## La2RhPt3Zn4 (space group P-4m2)
r2SCAN meta-GGA results
unscreened plasma energy of free electrons: 4.06 eV
least unscreened plasma energy over polarisations: 3.46 eV
lowest plasmon: 10.85 eV
plasmonic quality −ε1/ε2 at 633 nm: 0.22
sunlight absorbed by an opaque piece: 40 %
daylight through a 10 nm film: 27 %

## ScGe3 (space group Cmcm)
r2SCAN meta-GGA results
states at the Fermi level: 0.31 per eV per atom